Computed values

PBEsol run on FeB (Pnma, #62), AFM, alternating (010) planes finished: computed band gap = 0.00 eV [lab value: FeB (Pnma): band gap 0 eV (a metal, no gap)]